First-principles data

When W$_2$Bi$_3$SbO$_{12}$ (space group P1, no. 1) is calculated with HSE, the calculated band gap is 2.80 eV.
When WLa$_2$O$_6$ (space group P2$_1$/c, no. 14) is calculated with r²SCAN, the electron mass (along b) is 1.8 m_e, the electron mass (at 6° from the normal to the bc plane) is 2.3 m_e and the electron mass (at 6° from c) is 3.7 m_e.
When ZnBeGe$_2$As$_4$ (space group I-4, no. 82) (uniaxial strain ε = -0.5% along [110]) is calculated with HSE, the lowest optical phonon at the zone centre (negative if imaginary) is 90.41 cm⁻¹.
When calcite-type vanadium(III) borate is calculated with r²SCAN, the spin moment of V is 1.59 μB.
When Al$_3$Ir$_2$CoZrHf$_2$ (space group Amm2, no. 38) is calculated with r²SCAN, the volume is 16.5 Å³ per atom.
We ran r²SCAN on amorphous HfSiO$_4$ with a crystalline Ti$_3$Pt metal gate (remark: a learned potential made the glass; this method failed its lab check) and found that its effective work function is 3.868 eV.
When GaRhZr$_4$ (space group I422, no. 97) is calculated with HSE, the calculated band gap is 0.00 eV.
We ran r2SCAN + spin-orbit coupling on Mg3WN3 (space group Cmcm) (remark: The undoped crystal's own electrons and holes change the coefficient by 10 μV/K or more up to 10²⁰ per cm³ at 300 K, up to 10²⁰ at 600 K and up to 10²¹ at 900 K, and the second set's often at heavier doping and lower temperature too. Those values, of which some even have their sign reversed, hang on the overlap, and on giving electrons and holes the same relaxation time. r2SCAN can close a real gap) and found that its undoped conductivity over relaxation time (300 K) is 110 ×10¹⁸ per Ω m s, its undoped conductivity over relaxation time (600 K) is 110 ×10¹⁸ per Ω m s and its undoped conductivity over relaxation time (900 K) is 110 ×10¹⁸ per Ω m s.
When VSrTl$_2$Cl$_6$ (space group R-3, no. 148) is calculated with HSE, the calculated least direct gap is 3.53 eV and the calculated band gap with spin-orbit coupling is 3.25 eV.
When V2MoCo (space group P4/mmm) is calculated with r²SCAN, the shear modulus is 102 GPa, the Young's modulus is 264 GPa, the Poisson ratio is 0.30, the density is 8.10 g/cm³, the hydrostatic bulk modulus is 218 GPa and the universal anisotropy index is 0.05.
When WTaK$_2$O$_6$ (space group Fm-3m, no. 225) is calculated with r2SCAN+U, the nearest neighbours (W–O) is 1.96 Å, the nearest neighbours (Ta–O) is 2.00 Å and the nearest neighbours (K–O) is 2.80 Å.
We ran r2SCAN+U on Pu$_3$AlTl$_2$O$_{12}$ (space group C2/m, no. 12) and found that its energy above hull is 202 meV/atom and its density is 8.21 g/cm³.
When V$_7$O$_{13}$ (space group P1, no. 1) is calculated with r2SCAN+U, the electrons per atom (filled shells, V 3d) is 3.0, the band centre from the valence band top (filled shells, V 3d) is -3.71 eV, the electrons per atom (filled shells, O 2p) is 4.9 and the band centre from the valence band top (filled shells, O 2p) is -4.72 eV.
We ran r²SCAN on eta-Co$_3$W$_3$N and found that its shear modulus is 123 GPa and its Young's modulus is 324 GPa.
When FeLa$_3$Ge (space group P4mm, no. 99) (same cell size and shape as La$_3$FeSn) is calculated with AM05, the density of states within about 0.2 eV of the Fermi level is 0.547 states/eV per atom.
We ran r2SCAN+rVV10 on Pd(O2)F2 (space group P-1) and found that its bulk over shear modulus is 1.88, its longitudinal sound speed is 3.71 km/s, its transverse sound speed is 2.07 km/s, its mean sound speed is 2.30 km/s, its Debye temperature is 297 K and its minimum lattice thermal conductivity is 0.82 W/(m K).
We ran r²SCAN on the (211) surface of Hf2MoSi2 (space group P4/mbm) and found that its work function is 4.13 eV.
We ran HSE06 + spin-orbit coupling on holes in BeSe (space group P42/mnm) and found that its Seebeck coefficient at 300 K (doping 1e+18 per cm³) is 476 μV/K, its Seebeck coefficient at 300 K (doping 1e+19 per cm³) is 285 μV/K, its Seebeck coefficient at 300 K (doping 1e+20 per cm³) is 131 μV/K and its Seebeck coefficient at 300 K (doping 1e+21 per cm³) is 41 μV/K.
When Ag(111) on top of Li$_3$PO$_4$(010) is calculated with r2SCAN+rVV10 with HSE06 band edges, the electron barrier is 4.54 eV.
We ran HSE on C13H14CuN4O2S (space group P-1) and found that its sizes of the largest moments within atomic spheres (Cu) is 0.64 μB.
When YMgInS4 (space group Imma) is calculated with r²SCAN, the isochoric specific heat at 298 K is 0.448 J/(g K).
We ran r2SCAN+rVV10 on Pt$_{Ni}$ in Ni$_2$CaO$_5$ (space group Pmmn, no. 59) (sublattice concentration 1/8) (remark: doubtful: it includes the strain energy of another functional's geometry) and found that its substitution energy is 2.26 eV.
When Rb2NaPuOF5 (space group I4mm) is calculated with r2SCAN+U, the field gradient Vzz (Rb) is -2.98 ×10²¹ V/m², the field gradient's asymmetry (Rb) is 0.06, the quadrupole coupling size (Rb) is 9.61 MHz, the highest NQR line (Rb) is 4.81 MHz, the field gradient Vzz (Na) is -0.081 ×10²¹ V/m² and the field gradient's asymmetry (Na) is 0.25.
When CuTlKCl$_3$ (space group Cmcm, no. 63) is calculated with r2SCAN+rVV10, the energy above hull is 10 meV/atom, the cohesive energy is 3.27 eV/atom, the density is 4.55 g/cm³ and the formation energy with spin-orbit coupling is -1.349 eV/atom.